Calculated properties

According to r2SCAN, Y2AuGa3 (No. 8) has an Y 4d PDOS at EF (states/eV/Y atom) of 0.83, an Au 5d PDOS at EF (states/eV/Au atom) of 0.093, a Ga 4s PDOS at EF (states/eV/Ga atom) of 0.026 and a Ga 4p PDOS at EF (states/eV/Ga atom) of 0.23.
At the r2SCAN level, CeAl2Ge2 (No. 164) shows an electronic DOS at the Fermi energy of 0.44 per eV per atom.
According to r2SCAN, LiAg2Ge (No. 225) has a ħω_ph at 50% of cumulative ρ(77 K) of 6.9 meV.
At the r2SCAN level, PdAuGa2 (No. 11) shows a DOS at EF with SOC of 0.28 per eV per atom.
According to r2SCAN+rVV10, a (111)-oriented surface of Ba3O2 (No. 109) (remark: perhaps lowered by a distortion) has a γ_surf of 0.39 J/m2.
According to r2SCAN, the Cl interstitial in a-Sc2O3 (avg. over sites, EF = 0 at the VBM, Cl2 molecule reference) (remark: the same calculation in HSE06 failed its lab check; a learned potential made the glass) has a formation energy for q = +1 of 0.28 eV, a formation energy for q = 0 of 1.48 eV and a formation energy for q = -1 of 1.99 eV.
According to r2SCAN, MgInSn4 (No. 12) has a volume-normalised absorption cross-section of a small spherical particle in water over 400–700 nm of 7.3 μm²/μm³ and a volume-normalised absorption cross-section of a small spherical particle in water over 700–1350 nm of 1.6 μm²/μm³.
According to Boltzmann equation in r2SCAN, Lu4HfGe2O12 (No. 59) has an off-diagonal fraction κOD/κL at room temperature (BTE, r2SCAN) of 3.92 %, a r2SCAN Boltzmann-transport lattice thermal conductivity anisotropy (highest/lowest direction) at room temperature of 1.19, a lowest principal lattice thermal conductivity at room temperature from the phonon Boltzmann equation with r2SCAN force constants of 11.85 W m-1 K-1, a ⟨Γ/ω⟩ (phonon BTE, r2SCAN, 300 K) of 1.31 % and a Tr(κL)/3 (r2SCAN, T = 300 K) of 12.8 W m-1 K-1.
According to r2SCAN+rVV10, monolayer InSe stacked on monolayer GaSe has an E_bind of 11.7 meV/Å^2, a van der Waals gap of 3.53 Å and an interlayer dipole step of 0.0415 eV.
At the MACE-MPA-0 (machine-learned potential) level, Pt3Au2 (No. 166) shows a Voigt–Reuss–Hill shear modulus of 42.99 GPa, an aggregate Young's modulus Y (VRH) of 120.5 GPa, a C11 of 298.3 GPa, a C12 of 182.1 GPa, a C13 of 158.4 GPa and a C33 of 259.4 GPa.
At the r2SCAN+SOC level, Rb2Au3Tl (No. 51) (remark: The undoped crystal's own electrons and holes change the coefficient by 10 μV/K or more up to 10²⁰ per cm³ at 300 K, up to 10²⁰ at 600 K and up to 10²¹ at 900 K, and the second set's often at heavier doping and lower temperature too. Those values, of which some even have their sign reversed, hang on the overlap, and on giving electrons and holes the same relaxation time. r2SCAN can close a real gap. HSE06 gives these bands no gap) shows an intrinsic c-axis thermopower at room temperature of -9 μV K⁻¹, an intrinsic c-axis thermopower at 600 K of -26 μV K⁻¹ and an intrinsic c-axis thermopower at 900 K of -43 μV K⁻¹.
At the r2SCAN level, Fe4RuIr5 (No. 123) shows a theoretical bandgap energy of 0.00 eV.
According to PET-OMAD-S (machine-learned potential), In6AlP7 (No. 160) has a heat of formation of -0.24 eV/atom.
At the r2SCAN+rVV10 level, the MgAl2C2 (10-11)/LaFeO3 (001) interface, fit 2 shows an interface separation energy of 1.86 J/m2, a shortest film–substrate distance of 1.77 Å and a dipole potential step across the interface of -0.482 eV.
At the r2SCAN+rVV10 level, ordered Rb0.5Na0.5TlI2 (No. 10) shows a mean energy of the filled iodine 5p states measured from the valence band edge of -1.41 eV.
According to rVV10, a 2D slab of ordered In0.25Ga0.75Se0.75S0.25 (No. 6) (layer number N = 1) has a cleaving energy of 0.34 J/m2.
At the r2SCAN+SOC level, Cu2HfSe2S (No. 12) shows a spin-splitting energy ΔE (VB) of 0.00 meV, a VB spin-splitting coefficient α of 0.00 eV Å, a conduction-band spin splitting Δc of 0.00 meV and a coefficient α of the linear-in-k spin splitting in the conduction band of 0.00 eV Å.
According to derived from AFQMC on cohesion (with the RPA's size correction), Ga3SiCN3 (No. 6) has a correlation component E_coh^corr of the cohesive energy of 2.08 eV/atom.
At the r2SCAN+rVV10 level, amorphous germanium-silicon-sulfur (10 at.% Ge, 5 at.% Si and 85 at.% S) (remark: a learned potential made the glass) shows an average BEC of Ge of 2.36 e, an average BEC of S of -0.42 e and an average BEC of Si of 2.43 e.
According to r2SCAN, TiGeO4 (I-4m2) has a lowest Γ-point phonon frequency excluding acoustic modes (imaginary reported as negative) of 195.3 cm-1, an average ε∞ of 4.857, a polarization-averaged long-wavelength refractive index of 2.204 and a Δn (ne − no) of 0.024.
According to r2SCAN, a (001)-oriented surface of CaSeO4 (calcium selenate) (No. 88) (top layer 2 O, then CaSe) has a theoretical surface band gap of 4.29 eV.
At the r2SCAN level, PbRh2TiO6 (No. 12) shows a magnetic moment of 0.00 μ_B/atom.
According to HSE06, Na2Sr3(O2)4 (No. 12) has a cell volume per atom of 13.8 Å3/atom.
At the r2SCAN level, ordered Cd0.5Zn0.5S2C2N2 (No. 82) shows a dE_g/dP of -128 meV/GPa, a theoretical band gap volume deformation potential of 0.72 eV, a theoretical change in the smallest direct energy gap per unit volumetric strain of 1.29 eV and a bulk modulus of 5.6 GPa.
According to PBEsol, HgInCl (No. 216) has a lowest Γ-point phonon frequency excluding acoustic modes (imaginary reported as negative) of 63.21 cm-1.
At the HSE06 level, the H interstitial in Sr2O(CN2) (No. 166) shows a transition level ε(+/−) measured from the VBM of 3.01 eV and a transition level ε(+/−) measured down from the CBM of 1.91 eV.
According to r2SCAN, TaMn7Ni8As8 (No. 216) has a heat of formation of -0.42 eV/atom.
According to r2SCAN+rVV10, SrCa2SnSe4 (No. 10) (absolute temperature 300 K) has a 3rd-order/2nd-order force ratio in percent for thermal displacements with classical statistics of 20, a 4ph percentage of the scattering rate of heat-carrying modes of 19 and a percent of lattice heat conduction due to interband phonon tunneling of 15.
At the r2SCAN level, Hf3CoAl3Ge2 (No. 189) shows a size of the spin moment per cobalt atom with spin-orbit interaction included of 0.88 μ_B and a total spin magnetic moment with spin-orbit coupling of 1.24 μB per formula unit.
At the r2SCAN+rVV10 level, In2SBr (No. 12) shows a monolayer thickness excluding van der Waals radii of 8.59 Å, a bulk interlayer spacing of 10.62 Å and a nearest atom-pair distance across the interlayer gap of 3.52 Å.
At the r2SCAN+SOC level, hole carriers in SrYAgSe3 (No. 63) shows a (PF/τ)_max (300 K) of 5.4 ×10¹⁰ W/(m K² s), a (PF/τ)_max (600 K) of 16 ×10¹⁰ W/(m K² s) and a (PF/τ)_max (900 K) of 27 ×10¹⁰ W/(m K² s).
At the r2SCAN+rVV10 level, C3H4LiN7O (No. 2) shows an elastic tensor component C24 of 2.7 GPa, an elastic tensor component C25 of 2.1 GPa, an elastic tensor component C26 of -10.9 GPa, an elastic tensor component C34 of 8.0 GPa, an elastic tensor component C35 of 16.4 GPa and an elastic tensor component C36 of -7.0 GPa.